We ran r²SCAN on CaMnTi2N4 in #63 and found that its volume per atom is 11.0 A^3/atom. We ran r2SCAN+rVV10 on MgWO3(TeO3) in #146 and found that its volume per atom is 13.8 A^3/atom. When Tl2SnBr6 in #87 is calculated with r2SCAN+rVV10, the mean Bader charge on thallium atoms is 0.74 e, the mean Bader charge on tin atoms is 1.79 e and the mean Bader charge on bromine atoms is -0.55 e. We ran r2SCAN+rVV10 on Y6Bi3Sb2Te in #12 and found that its ρλ along the worst axis is 50.7 ×10⁻¹⁶ Ω m². We ran r²SCAN on Re2FePt in #187 and found that its net magnetic moment μ is 0.00 μ_B/atom. When CaEu2MoO6 in #14 is calculated with r²SCAN, the plasma frequency is 0.40 eV, the rms electron group velocity at EF is 0.56 ×10⁵ m/s, the ρ0λ product is 219 ×10⁻¹⁶ Ω m², the ħω_p,min is 0.31 eV, the plasma frequency along the direction where it is highest is 0.52 eV and the figure of merit ρλ along the optimal transport axis is 133 ×10⁻¹⁶ Ω m². We ran r²SCAN on Ni3TeSe in #11 and found that its shear modulus G is 39.5 GPa, its modulus of elasticity is 103 GPa, its negative ratio of transverse to axial strain is 0.30, its density ρ is 7.96 g/cm^3, its bulk modulus is 84.7 GPa and its universal elastic anisotropy index is 0.07. When La3Au3Zn8 in #12 is calculated with r²SCAN, the PDOS(EF) of lanthanum 5d orbitals per eV per atom of La is 1.01, the PDOS(EF) of lanthanum 4f orbitals per eV per atom of La is 0.12, the PDOS(EF) of gold 5d orbitals per eV per atom of Au is 0.065 and the PDOS(EF) of zinc 3d orbitals per eV per atom of Zn is 0.008.